DFT results

[MS1] SnSiGe₂ (Amm2): unit cell volume = 398.5 Å³, number of formula units Z = 4